Simulation summary

When Hf2CrSi2 (C2/m) (spin-restricted) is calculated with MS1 (remark: doubtful: it includes the strain energy of another functional's geometry), the energy relative to the ferromagnetic start is 159.7 meV per Cr atom.
We ran HSE06 on Au incorporated on the Ir sublattice (Au_{Ir}) in HfIrAl2 (Cmcm) (1 of 8 replaced) and found that its density of states within about 0.4 eV of the Fermi level is 0.277 states/eV per atom.